Computed values

Calculations on C8H13N3O5 (P21) with r²SCAN+rVV10 yield a hull distance of 217 meV atom⁻¹, a cohesive energy per atom of 4.58 eV atom⁻¹ and a density of 1.58 g cm⁻³.
With the RPA on formation and cohesion (on r²SCAN's orbitals), we obtain for Fe4CoGa (P4/mmm) (remark: from ferromagnetic hcp Co) a formation energy E_f at the RPA level of -0.093 eV atom⁻¹.
Calculations on AlB4N5 (Imm2) (under 3 GPa) with PBEsol yield a theoretical smallest direct gap of 3.087 eV.
Calculations on Sc2RuZn (P4/mmm) with r²SCAN yield an average partial charge on scandium by Bader partitioning of 1.49 e, an average partial charge on ruthenium by Bader partitioning of -1.84 e and an average partial charge on zinc by Bader partitioning of -1.13 e.
With r²SCAN+rVV10, we obtain for Cmce LaOS(201) on I4/m Ba2CaWO6(001) a W_sep of 1.15 J m⁻², a shortest interatomic distance across the interface of 1.87 Å and an interface dipole potential of 0.819 eV.
Calculations on substitutional Cd on the In site (CdIn) (11-fold site) in Sc3Ni2In4 (P-6) (1 of 12 replaced) with optPBE-vdW yield a density of electronic states g(E) within roughly 0.4 eV on either side of the Fermi level of 0.480 states/eV per atom.
With r²SCAN+rVV10, we obtain for Pd2Au2MoTe5 (Cmcm) a density of 9.75 g cm⁻³, a signed distance to the hull of all other phases (positive above) of 202 meV atom⁻¹, a cohesive energy per atom of 3.57 eV atom⁻¹ and a DOS at EF of 0.48 per eV per atom.
With r²SCAN+rVV10, we obtain for Fm-3m NiSi2(111) deposited on Pnma SrIn2O4(100) (remark: this method failed a lab check: work of separation) a W_sep of 2.26 J m⁻².
With r²SCAN, we obtain for SrAg (Cmcm) a shortest Ag–Ag distance of 2.89 Å and a Sr–Ag nearest-neighbor distance of 3.33 Å.
With r²SCAN+U, we obtain for NpZrO3 (Pmc21) a hull distance of 83 meV atom⁻¹ and a density of 9.30 g cm⁻³.
With r²SCAN, we obtain for CuGe (P63/mmc) an Im ε_inter at ħω = 3 eV of 5.7 and an Im ε_inter at ħω = 5 eV of 6.3.
With r²SCAN, we obtain for LaPtGa (Pnma) an average phonon frequency of the La atoms of 101 cm^-1, an average phonon frequency of the Pt atoms of 78 cm^-1 and an average phonon frequency of the Ga atoms of 142 cm^-1.
With PBEsol, we obtain for Ni2CuIn4 (I4/mmm) an average volume per atom of 17.1 A^3/atom.
With r²SCAN+rVV10, we obtain for CsPbInBr4 (I4mm) a Pb–Br nearest-neighbor distance of 2.84 Å, an In–Br nearest-neighbor distance of 2.88 Å and a Cs–Br nearest-neighbor distance of 3.42 Å.
With r²SCAN+rVV10, we obtain for I-42d AgGaS2(103) deposited on I-42d CuInSe2(103) a W_sep of 1.45 J m⁻², a shortest interatomic distance across the interface of 2.30 Å and an interface dipole potential of 0.678 eV.
Calculations on Y3Ni2PtIn3 (P-62m) with r²SCAN yield an intensity reflection coefficient at 450 nm of 55 %, an intensity reflection coefficient at 550 nm of 53 %, an intensity reflection coefficient at 633 nm of 47 % and an intensity reflection coefficient at 650 nm of 48 %.
Calculations on MgHfIrPt (I-4m2) with r²SCAN yield a DOS at the Fermi level of 0.23 per eV per atom.
Calculations on ordered Sr0.5Ca0.5As (P-62m) with r²SCAN+rVV10 yield a Sr RMS displacement per axis at 298 K of 0.094 Å, a Ca RMS displacement per axis at 298 K of 0.097 Å and an As RMS displacement per axis at 298 K of 0.096 Å.
With PET-OMat-S (machine-learned potential), we obtain for RuZn2Cu4 (R3m) (remark: without LO-TO splitting) a highest-frequency Γ mode without LO–TO splitting of 246 cm^-1.
Calculations on LaCu4Au8 (I4/mmm) with r²SCAN yield a DOS at the Fermi level of 0.29 per eV per atom.
Calculations on Ba4SrSb3O12 (Im-3m) with r²SCAN yield a ratio of absorption cross-section to particle volume for a small sphere suspended in water at wavelengths of 400 to 700 nm of 0.48 μm²/μm³ and a ratio of absorption cross-section to particle volume for a small sphere suspended in water at wavelengths of 700 to 1350 nm of 1.5 μm²/μm³.
With PBEsol, we obtain for Ag3PO4 (P-3m1) a min. optical phonon freq. at Γ (imag. as negative) of 34.53 cm^-1.
With r²SCAN+rVV10, we obtain for I4/mcm Co2B(101) deposited on P213 RuSi(110) (remark: this method failed a lab check: work of separation) a W_sep of 4.56 J m⁻².
Calculations on K2SnTe3 (Cmce) with r²SCAN + SOC yield a spin splitting ΔEVB of 0.00 meV, a valence-band linear Rashba/Dresselhaus spin-splitting coefficient of 0.00 eV Å, a conduction band spin-splitting energy of 0.00 meV and a spin-splitting parameter α of the conduction band of 0.00 eV Å.